{"compound": "ZrYAs(103) surface", "space_group": "#139", "system": "outermost layer a half-occupied layer of Zr, subsurface As", "method": "r2SCAN meta-GGA", "azimuthally averaged tensile surface stress [N/m]": 1.4}
{"compound": "PdRuNb6(111) surface", "space_group": "#200", "system": "outermost layer a half-occupied layer of Pd, subsurface 3 Nb", "method": "r2SCAN meta-GGA", "azimuthally averaged tensile surface stress [N/m]": 3.3}
{"compound": "CuAuSe4", "space_group": "P21/m", "system": "(10-1) surface, ending in Se over 2 Se", "method": "r2SCAN meta-GGA", "azimuthally averaged tensile surface stress [N/m]": -0.1}
{"compound": "Sc4GeSe3(101) surface", "space_group": "#139", "system": "outermost layer a half-occupied layer of ScSe, subsurface ScSe and ScGe", "method": "r2SCAN meta-GGA", "azimuthally averaged tensile surface stress [N/m]": 1.1}
{"compound": "PdY6Te2(101) surface", "space_group": "#62", "system": "outermost layer Y, subsurface a half-occupied layer of Y, Pd, Y, Te and Y", "method": "r2SCAN+rVV10", "azimuthally averaged tensile surface stress [N/m]": 0.5}
{"compound": "BiCuO2", "space_group": "P21/m", "system": "(11-2) surface, ending in BiO over CuO", "method": "r2SCAN+rVV10", "azimuthally averaged tensile surface stress [N/m]": -0.4}
{"compound": "SrRu2P2", "space_group": "I4/mmm", "system": "(101) surface, ending in P over Ru", "method": "r2SCAN meta-GGA", "azimuthally averaged tensile surface stress [N/m]": 1.3}
{"compound": "C40 TaSi2", "space_group": "P6422", "system": "(10-11) surface, ending in half a plane of Si over Si", "method": "r2SCAN meta-GGA", "azimuthally averaged tensile surface stress [N/m]": 2.5}